Calculated properties

B2 GaNi | PBEsol, harmonic | ratio of the lowest phonon gap's upper edge to its lower (1 if there is no gap) by PBEsol: 1 | zero-point energy by PBEsol: 29.0 meV per atom | vibrational entropy at 298 K by PBEsol: 69.6 J/(mol K)
TaH2 in P63mc | PBEsol, harmonic | ratio of the lowest phonon gap's upper edge to its lower (1 if there is no gap) by PBEsol: 3.53 | zero-point energy by PBEsol: 162.0 meV per atom | vibrational entropy at 298 K by PBEsol: 40.8 J/(mol K) | harmonic heat capacity at 298 K by PBEsol: 30.6 J/(mol K)
thorium ruthenium antimonide ThRu4Sb12 in Im-3 | PBEsol, harmonic | ratio of the lowest phonon gap's upper edge to its lower (1 if there is no gap) by PBEsol: 1 | zero-point energy by PBEsol: 27.5 meV per atom | vibrational entropy at 298 K by PBEsol: 626 J/(mol K) | harmonic heat capacity at 298 K by PBEsol: 403 J/(mol K)
calcium bismuth hydride Ca2BiH2 in I4/mmm, element: Bi | PBEsol, harmonic | ratio of the lowest phonon gap's upper edge to its lower (1 if there is no gap) by PBEsol: 3.56 | zero-point energy by PBEsol: 83.6 meV per atom | vibrational entropy at 298 K by PBEsol: 122.5 J/(mol K) | harmonic heat capacity at 298 K by PBEsol: 84.0 J/(mol K) | mean frequency of Bi's vibrations by PBEsol: 66 cm⁻¹ | root-mean-square displacement of Bi along one axis at 298 K by PBEsol: 0.104 Å
titanium technetium antimonide TiTc2Sb in Fm-3m, element: Sb | PBEsol, harmonic | ratio of the lowest phonon gap's upper edge to its lower (1 if there is no gap) by PBEsol: 1 | zero-point energy by PBEsol: 35.5 meV per atom | vibrational entropy at 298 K by PBEsol: 116.0 J/(mol K) | harmonic heat capacity at 298 K by PBEsol: 92.4 J/(mol K) | mean frequency of Sb's vibrations by PBEsol: 167 cm⁻¹ | root-mean-square displacement of Sb along one axis at 298 K by PBEsol: 0.058 Å
Li2CaTiO4 in Pmn21, element: Ti | PBEsol, harmonic | ratio of the lowest phonon gap's upper edge to its lower (1 if there is no gap) by PBEsol: 1.17 | zero-point energy by PBEsol: 70.3 meV per atom | vibrational entropy at 298 K by PBEsol: 141.6 J/(mol K) | harmonic heat capacity at 298 K by PBEsol: 149.6 J/(mol K) | mean frequency of Ti's vibrations by PBEsol: 370 cm⁻¹
KPdH2 in P4/mmm | PBEsol, harmonic | ratio of the lowest phonon gap's upper edge to its lower (1 if there is no gap) by PBEsol: 2.75 | zero-point energy by PBEsol: 94.1 meV per atom | vibrational entropy at 298 K by PBEsol: 87.6 J/(mol K)
lutetium gallium germanide LuGaGe in Cmcm, element: Ge | PBEsol, harmonic | ratio of the lowest phonon gap's upper edge to its lower (1 if there is no gap) by PBEsol: 1 | zero-point energy by PBEsol: 23.7 meV per atom | vibrational entropy at 298 K by PBEsol: 118.2 J/(mol K) | mean frequency of Ge's vibrations by PBEsol: 156 cm⁻¹ | mean force constant of Ge by PBEsol: 111 N/m | root-mean-square displacement of Ge along one axis at 0 K by PBEsol: 0.0413 Å
ScSn2TaO6 in R3m | PBEsol, harmonic | ratio of the lowest phonon gap's upper edge to its lower (1 if there is no gap) by PBEsol: 1.1 | zero-point energy by PBEsol: 55.0 meV per atom | vibrational entropy at 298 K by PBEsol: 251 J/(mol K)
yttrium nickel carbide YNiC in P4_2/mmc | PBEsol, harmonic | ratio of the lowest phonon gap's upper edge to its lower (1 if there is no gap) by PBEsol: 1.19 | zero-point energy by PBEsol: 59.3 meV per atom | vibrational entropy at 298 K by PBEsol: 71.4 J/(mol K)
AsCa3Cl3 in Pm-3m | PBEsol, harmonic | ratio of the lowest phonon gap's upper edge to its lower (1 if there is no gap) by PBEsol: 1.07 | zero-point energy by PBEsol: 27.8 meV per atom | vibrational entropy at 298 K by PBEsol: 252.7 J/(mol K)
radium actinium niobium oxide Ra2AcNbO6 in C2/m | PBEsol, harmonic | ratio of the lowest phonon gap's upper edge to its lower (1 if there is no gap) by PBEsol: 1.13 | zero-point energy by PBEsol: 45.1 meV per atom | vibrational entropy at 298 K by PBEsol: 309 J/(mol K)
xenotime erbium orthophosphate (ErPO4) | PBEsol, harmonic | ratio of the lowest phonon gap's upper edge to its lower (1 if there is no gap) by PBEsol: 1.18 | zero-point energy by PBEsol: 87.3 meV per atom | vibrational entropy at 298 K by PBEsol: 100.8 J/(mol K)
KBe2P2 in I4/mmm, element: K | PBEsol, harmonic | ratio of the lowest phonon gap's upper edge to its lower (1 if there is no gap) by PBEsol: 1.13 | zero-point energy by PBEsol: 55.5 meV per atom | vibrational entropy at 298 K by PBEsol: 114.5 J/(mol K) | mean frequency of K's vibrations by PBEsol: 118 cm⁻¹ | mean force constant of K by PBEsol: 35 N/m | root-mean-square displacement of K along one axis at 0 K by PBEsol: 0.0628 Å
radium calcium molybdenum oxide Ra2CaMoO6 in Fm-3m | PBEsol, harmonic | ratio of the lowest phonon gap's upper edge to its lower (1 if there is no gap) by PBEsol: 1.03 | zero-point energy by PBEsol: 52.5 meV per atom | vibrational entropy at 298 K by PBEsol: 267 J/(mol K) | harmonic heat capacity at 298 K by PBEsol: 207 J/(mol K)
BiBr3Xe in I4_132, element: Xe | PBEsol, harmonic | ratio of the lowest phonon gap's upper edge to its lower (1 if there is no gap) by PBEsol: 1 | zero-point energy by PBEsol: 13.5 meV per atom | vibrational entropy at 298 K by PBEsol: 294.5 J/(mol K) | harmonic heat capacity at 298 K by PBEsol: 123.0 J/(mol K) | mean frequency of Xe's vibrations by PBEsol: 24 cm⁻¹
CuNa5O2Te in P4/mmm, element: Na | PBEsol, harmonic | ratio of the lowest phonon gap's upper edge to its lower (1 if there is no gap) by PBEsol: 1.81 | zero-point energy by PBEsol: 37.2 meV per atom | vibrational entropy at 298 K by PBEsol: 286.2 J/(mol K) | harmonic heat capacity at 298 K by PBEsol: 203.4 J/(mol K) | mean frequency of Na's vibrations by PBEsol: 167 cm⁻¹ | root-mean-square displacement of Na along one axis at 298 K by PBEsol: 0.138 Å
TiNiAs in P4/nmm | PBEsol, harmonic | ratio of the lowest phonon gap's upper edge to its lower (1 if there is no gap) by PBEsol: 1 | zero-point energy by PBEsol: 38.0 meV per atom | vibrational entropy at 298 K by PBEsol: 83.4 J/(mol K) | harmonic heat capacity at 298 K by PBEsol: 68.7 J/(mol K)
potassium silver fluoride KAgF2 in I4_1/amd | PBEsol, harmonic | ratio of the lowest phonon gap's upper edge to its lower (1 if there is no gap) by PBEsol: 1 | zero-point energy by PBEsol: 27.6 meV per atom | vibrational entropy at 298 K by PBEsol: 153.6 J/(mol K) | harmonic heat capacity at 298 K by PBEsol: 94.4 J/(mol K)
lithium gallium fluoride LiGaF3 in P-1 | PBEsol, harmonic | ratio of the lowest phonon gap's upper edge to its lower (1 if there is no gap) by PBEsol: 1.02 | zero-point energy by PBEsol: 51.5 meV per atom | vibrational entropy at 298 K by PBEsol: 127.5 J/(mol K)
NbCoSn in F-43m, element: Sn | PBEsol, harmonic | ratio of the lowest phonon gap's upper edge to its lower (1 if there is no gap) by PBEsol: 1 | zero-point energy by PBEsol: 36.5 meV per atom | vibrational entropy at 298 K by PBEsol: 87.0 J/(mol K) | harmonic heat capacity at 298 K by PBEsol: 69.0 J/(mol K) | mean frequency of Sn's vibrations by PBEsol: 162 cm⁻¹ | root-mean-square displacement of Sn along one axis at 298 K by PBEsol: 0.063 Å
LiCoNbSe4 in R3m | PBEsol, harmonic | ratio of the lowest phonon gap's upper edge to its lower (1 if there is no gap) by PBEsol: 1.07 | zero-point energy by PBEsol: 34.4 meV per atom | vibrational entropy at 298 K by PBEsol: 217.7 J/(mol K)
lithium beryllium bromide LiBeBr3 in C2/m | PBEsol, harmonic | ratio of the lowest phonon gap's upper edge to its lower (1 if there is no gap) by PBEsol: 1.15 | zero-point energy by PBEsol: 36.4 meV per atom | vibrational entropy at 298 K by PBEsol: 177.5 J/(mol K)
ThIrSi3 in I4mm, element: Ir | PBEsol, harmonic | ratio of the lowest phonon gap's upper edge to its lower (1 if there is no gap) by PBEsol: 1.2 | zero-point energy by PBEsol: 41.1 meV per atom | vibrational entropy at 298 K by PBEsol: 147.0 J/(mol K) | mean frequency of Ir's vibrations by PBEsol: 135 cm⁻¹ | mean force constant of Ir by PBEsol: 275 N/m | root-mean-square displacement of Ir along one axis at 0 K by PBEsol: 0.0282 Å